compound & space group & case & method & E(4+/3+) - E$_{VBM}$ [eV] & E$_{CBM}$ - E(4+/3+) [eV] & E(3+/1+) - E$_{VBM}$ [eV] & E$_{CBM}$ - E(3+/1+) [eV] & E(1-/2-) - E$_{VBM}$ [eV] & E$_{CBM}$ - E(1-/2-) [eV] \\
\hline
LiTa3O8 & C2/c & Li on Ta's site, site 8f at 0.24 0.09 0.75 & r²SCAN with HSE06 band edges & 0.23 & 4.71 & 1.32 & 3.62 & 1.99 & 2.95 \\